According to r2SCAN+rVV10, Y₅BiP₄ (R3̄m, #166) has a conventional cell volume (hexagonal axes, Z = 3) of 725.1 Å³. According to r2SCAN+rVV10, La₂AcS₃ (Immm, #71) has a conventional cell volume (Z = 2) of 314.2 Å³. At the HSE06 hybrid DFT level, Zr2WTi3 (R-3m) shows a conventional cell volume (hexagonal axes, Z = 3) of 341.1 Å³. According to r2SCAN meta-GGA, KGaTe₂ (I4/mcm, #140) has a conventional cell volume (Z = 4) of 521.5 Å³. At the RPBE level, Sc₂InAlO₆ (R3, #146) shows a conventional cell volume (hexagonal axes) of 348.6 Å³ and a number of atoms in the cell of 30. At the vdW-DF3-opt2 level, OsO2 (Pa-3) shows a conventional cell volume (12 atoms) of 117.4 Å³. At the r2SCAN meta-GGA level, K2PdBr4 (P4/mmm) shows a conventional cell volume of 238.1 Å³, a number of formula units Z of 1 and a volume per atom of 34.02 Å³. At the SevenNet-l3i5+D3(BJ) (machine-learned potential) level, SnZnO₂ (P2₁/m, #11) shows a conventional cell volume of 117.3 Å³ and a number of atoms in the cell of 8. At the r2SCAN meta-GGA level, In₄AsPSb₂ (I4̄, #82) shows a conventional cell volume (16 atoms) of 494.1 Å³ and a volume per atom of 30.88 Å³. At the r2SCAN meta-GGA level, Re₂NiIr (Cmcm, #63) shows a conventional cell volume (16 atoms) of 215.2 Å³. According to r2SCAN+rVV10, Y₂RuPd (Fm3̄m, #225) has a conventional cell volume of 321.6 Å³, a number of formula units Z of 4 and a volume per atom of 20.10 Å³. At the PBE0-1/3 level, KLi₂Sb (Pmmn, #59) shows a conventional cell volume (8 atoms) of 218.4 Å³. According to r2SCAN+rVV10, Tl₃NbSe₄ (Pmn2₁, #31) has a conventional cell volume of 544.2 Å³, a number of atoms in the cell of 16 and a volume per atom of 34.01 Å³. At the r2SCAN+rVV10 level, La₄GeTeSe₂ (P2/m, #10) shows a conventional cell volume of 242.3 Å³ and a number of formula units Z of 1. According to r2SCAN+rVV10, FeBr₄ (I4̄2m, #121) has a conventional cell volume of 296.4 Å³, a number of atoms in the cell of 10 and a volume per atom of 29.64 Å³. According to r2SCAN meta-GGA, CuAg₄Ga₄ (I4/mmm, #139) has a conventional cell volume of 292.7 Å³ and a number of formula units Z of 2.